DFT results

GaAlSeS2 (Cc)
functional: r2SCAN meta-GGA
unit-cell volume: 460.0 Å³
number of atoms in the cell: 20